Simulation summary

Pd8Cu3 (C2/m) by r2SCAN → closest Pd–Cu contact distance 2.67 Å, Pd–Pd nearest-neighbor distance 2.67 Å